Computed values

gamma′-Ni3Al (Pm-3m), Au substituting for Al, 1 in 8
functional: LDA
remark: doubtful
net spin moment of the cell: 4.991 μB

rock-salt cadmium sulfide (#225), vanadium incorporated on the Cd sublattice, dopant: V, 3.7%
functional: GGA-PBEsol
remark: doubtful: the moment doesn't fit the electron count, so bands are partly filled on this k-mesh
net spin moment of the cell: 2.25 μB
largest spin moment on one atom: 2.022 μB